First-principles data

[r²SCAN] RhIrO₄ (Cmmm): reflection dip wavelength λ_dip = 540 nm, R_min at the reflectivity dip = 21 %
[r²SCAN] La2Pd2Sn (P4/mbm): real permittivity ε′ at 633 nm = -0.95, imaginary part of the dielectric function at 633 nm = 13
[r2SCAN+rVV10] C₁₀H₁₅N₅O₆PbS₂ (P1̄): closest O–H contact distance = 0.98 Å, closest N–H contact distance = 1.01 Å, closest C–H contact distance = 1.08 Å, closest C–O contact distance = 1.24 Å, closest C–N contact distance = 1.32 Å, first-neighbor distance r(C–C) = 1.36 Å
[r²SCAN] ScNiGa₅ (P4/mmm): shear elastic modulus = 49.2 GPa, Young's modulus (Y) = 126 GPa, Poisson ratio (ν) = 0.29, calculated density = 6.73 g/cm3, bulk modulus −V(∂P/∂V) = 97.8 GPa, universal anisotropy factor A_U = 0.40
[r²SCAN] HfWTc₂ (Fm3̄m), (111) surface: surface energy per unit area = 3.3 J/m2
[HSE] Ga₃AlSb₄ (P4̄3m), Sb_Ga center (remark: further charges may be stable): (2+/+) charge transition level above the VBM = 0.46 eV, (2+/+) charge transition level below the CBM = 0.60 eV, (+/0) charge transition level above the VBM = 0.99 eV, (+/0) charge transition level below the CBM = 0.08 eV
[r2SCAN+U+rVV10] RbNiI₃ (P6₃/mmc): ⟨q_Bader⟩(Rb) = 0.86 e, ⟨q_Bader⟩(Ni) = 0.81 e, ⟨q_Bader⟩(I) = -0.56 e
[HSE] CsK₂AlF₆ (P2₁/c): calculated smallest direct gap = 8.40 eV, calculated band gap with SOC = 8.34 eV
[HSE] MgCd₃Te₄ (P4̄m2): calculated min. direct gap = 1.972 eV, directionally averaged hole effective mass (harmonic mean) = 0.276 m0
[r²SCAN] V₂Ru₃Zn (P4/mmm), (100) surface, top layer half a layer of V₂Zn, then 3 Ru: workfunction = 4.0 eV
[DFT-LDA] Hf₂Ni₁₂Si₇ (P3̄): electronic density of states near the Fermi level (within about 0.4 eV) = 0.503 states/eV per atom
[mBJ] PbGeTeO₆ (P312): electron band mass = 0.51 m0
[AMSET (on r2SCAN's bands)] HgBeTe₂ (I4̄2d): electron mobility (μ_e) of the cell's absorber = 69.0 cm²/Vs, hole mobility in the cell = 51.6 cm²/Vs
[GGA-PBEsol] RbCdCl2Br (P4/mmm), on the lattice of CsCdCl2Br: calculated band-gap energy = 1.2 eV
[r²SCAN] YCuAg₂ (Cmcm): worst-axis resistivity scaling figure of merit ρ_0 × λ = 24.7 ×10⁻¹⁶ Ω m²
[r²SCAN] ScPt2Sn (Cmcm): E_f = -1.0 eV per atom